First-principles data

We ran DFT (PBEsol) on AgScTa2O7 (space group P4/mmm, #123) and found that its conventional cell volume is 151.5 Å³ and its number of atoms in the cell is 11.

When Ca2PbSnO6 (space group P21/c, #14) is calculated with SevenNet-0+D3(BJ) (machine-learned potential), the conventional cell volume is 264.9 Å³, the number of formula units Z is 2 and the volume per atom is 13.25 Å³.

When SrCuScSe3 (space group Cmcm, #63) is calculated with vdW-DF3-opt2, the conventional cell volume (24 atoms) is 533.3 Å³.

When La2PtNiN (space group P4/mmm, #123) is calculated with DFT (PBEsol), the conventional cell volume is 95.19 Å³ and the number of atoms in the cell is 5.

We ran MACE-MPA-0 (machine-learned potential) on Ba2PdPtH8 (space group C2/m) and found that its conventional cell volume is 357.3 Å³ and its number of atoms in the cell is 24.

We ran r2SCAN+D3(BJ) on magnesium monoxide (space group P42/mnm, #136) and found that its conventional cell volume (8 atoms) is 97.56 Å³.

We ran DFT-LDA on SnAgGe (space group F-43m) and found that its conventional cell volume is 259.5 Å³, its number of atoms in the cell is 12 and its volume per atom is 21.63 Å³.

When LiTaN2 (space group R-3m, #166) is calculated with r2SCAN meta-GGA, the conventional cell volume (hexagonal axes, Z = 3) is 124.9 Å³.

When CuBe4O5 (space group C2, #5) is calculated with r2SCAN+U, the conventional cell volume (20 atoms) is 153.0 Å³ and the volume per atom is 7.650 Å³.

We ran HSE06 hybrid DFT on CsAgPo (space group P4/nmm, #129) and found that its conventional cell volume (Z = 2) is 233.1 Å³.

We ran r2SCAN+rVV10 on PdTeBr (space group C2/m, #12) and found that its conventional cell volume (Z = 4) is 350.4 Å³.

When Be2Sc2Al4O11 (space group C2/c) is calculated with r2SCAN meta-GGA, the conventional cell volume is 705.3 Å³ and the number of atoms in the cell is 76.

We ran r2SCAN+rVV10 on MgS (space group P63/mmc) and found that its conventional cell volume is 140.1 Å³, its number of atoms in the cell is 8 and its volume per atom is 17.51 Å³.

We ran HSE06 hybrid DFT on RuNi8 (space group I4/mmm) and found that its conventional cell volume (Z = 2) is 209.2 Å³.

We ran r2SCAN+rVV10 on LiTl3U2Se6 (space group C2/m) and found that its conventional cell volume is 680.9 Å³ and its number of formula units Z is 2.

We ran DFT (PBE) on CsPt2S3 (space group R-3m, #166) and found that its conventional cell volume (hexagonal axes, 36 atoms) is 967.0 Å³ and its volume per atom is 26.86 Å³.

When CaN6 (space group Fddd, #70) is calculated with DFT-LDA, the conventional cell volume is 688.0 Å³ and the number of atoms in the cell is 56.

We ran BLYP on CsLiCuAgBr4 (space group C2, #5) and found that its conventional cell volume (Z = 2) is 562.3 Å³.

We ran DFT-LDA on Cr2MoSi (space group Ama2, #40) and found that its conventional cell volume (16 atoms) is 193.0 Å³ and its volume per atom is 12.06 Å³.

We ran r2SCAN meta-GGA on VNi12As3 (space group P4/mmm, #123) and found that its conventional cell volume is 178.9 Å³, its number of atoms in the cell is 16 and its volume per atom is 11.18 Å³.

We ran r2SCAN+U on FeAl3O6 (space group R32, #155) and found that its conventional cell volume (hexagonal axes) is 535.8 Å³ and its number of atoms in the cell is 60.

When Pr3Cu4Sn4 (space group Immm, #71) is calculated with r2SCAN meta-GGA, the conventional cell volume is 488.6 Å³ and the number of formula units Z is 2.

When GdWB4 (space group Pbam, #55) is calculated with PBE+U, the conventional cell volume (24 atoms) is 259.9 Å³.

When Ti5Au4C4 (space group R-3m) is calculated with r2SCAN meta-GGA, the conventional cell volume (hexagonal axes, Z = 3) is 511.3 Å³.